When Mg$_2$Sb$_3$As (C2) is calculated with HSE06, the formation energy is -0.29 eV per atom.

We ran r2SCAN+U+rVV10 on TiAuF$_6$ (P$\bar{1}$) and found that its electron mass within layers is 8.9 m_e, its electron density of states mass is 17 m_e, its effective density of conduction states at 300 K is 1.8e+21 per cm³, its distance to the next conduction band of its spin is 1.52 eV, its hole mass is 29 m_e and its hole mass within layers is 20 m_e.

We ran PBEsol on FeRb$_3$H$_6$ (Fm$\bar{3}$m) and found that its shear modulus (Hill average) is 12.66 GPa, its Young's modulus (Hill average) is 32.45 GPa, its elastic constant C11 is 51.20 GPa, its elastic constant C12 is 11.65 GPa, its elastic constant C44 is 9.31 GPa and its largest spin moment on one atom is 0.930 μB.

We ran r2SCAN+rVV10 on Pb$_3$K$_5$As$_3$ (Pnma) and found that its formation energy is -0.49 eV per atom.

When Cs5SiBiAs2 (P21/m) is calculated with r²SCAN, the formation energy is -0.52 eV per atom.

When Tl$_2$ZnCl$_2$ (I4/mmm) is calculated with OFR2, the mean electron effective mass is 0.35 electron masses.

We ran r2SCAN+U on K4CuMg3F12 (I4/mmm) and found that its nearest neighbours (Cu–F) is 1.92 Å, its nearest neighbours (Mg–F) is 1.96 Å and its nearest neighbours (K–F) is 2.81 Å.

When Ir$_4$TiHf$_3$ (Imm2) ((100) in-plane biaxial strain of -1%) is calculated with PBEsol, the lowest optical phonon at the zone centre (negative if imaginary) is 67.71 cm⁻¹.